DFT results

Formula	Space group	Case	Method	Remark	Result
As₂GeO₇	P1̄	positive charge carriers (holes)	HSE06+SOC	The holes are so heavy that they may hop rather than move in bands, which the calculation assumes	Seebeck coefficient at 900 K (doping 1e+18 per cm³) 809 μV/K; Seebeck coefficient at 900 K (doping 1e+19 per cm³) 610 μV/K; Seebeck coefficient at 900 K (doping 1e+20 per cm³) 412 μV/K; Seebeck coefficient at 900 K (doping 1e+21 per cm³) 213 μV/K
gallium orthovanadate (GaVO₄)	Cmcm	positive charge carriers (holes)	HSE06+SOC	-	Seebeck coefficient at 900 K (doping 1e+18 per cm³) 758 μV/K; Seebeck coefficient at 900 K (doping 1e+19 per cm³) 560 μV/K; Seebeck coefficient at 900 K (doping 1e+20 per cm³) 364 μV/K; Seebeck coefficient at 900 K (doping 1e+21 per cm³) 187 μV/K
vlodavetsite (Ca₂Al(SO₄)₂ClF₂·4H₂O)	-	electron transport	r2SCAN+SOC	-	Seebeck coefficient at 900 K (doping 1e+18 per cm³) -551 μV/K; Seebeck coefficient at 900 K (doping 1e+19 per cm³) -354 μV/K; Seebeck coefficient at 900 K (doping 1e+20 per cm³) -169 μV/K
BaAu2(SO4)4	C2/m	electrons	r2SCAN+SOC	The electrons are so heavy that they may hop rather than move in bands, which the calculation assumes	Seebeck coefficient at 900 K (doping 1e+18 per cm³) -813 μV/K; Seebeck coefficient at 900 K (doping 1e+19 per cm³) -615 μV/K; Seebeck coefficient at 900 K (doping 1e+20 per cm³) -416 μV/K; Seebeck coefficient at 900 K (doping 1e+21 per cm³) -216 μV/K